Formula; Functional; Result
ZnCl₂(010) [Pna2₁] on a BaSnO₃(110) [Pm3̄m] substrate; r2SCAN+rVV10; "work of separation 1.14 J/m2; shortest film–substrate distance 1.87 angstrom; interface dipole 1.01 eV"
Ag(100) [Fm3̄m] on a Pt(100) [Fm3̄m] substrate, lattice match 3; r2SCAN+rVV10; "work of separation 3.91 J/m2; shortest film–substrate distance 2.86 angstrom; contact potential difference Φ(Ag) − Φ(Pt) -1.53 eV"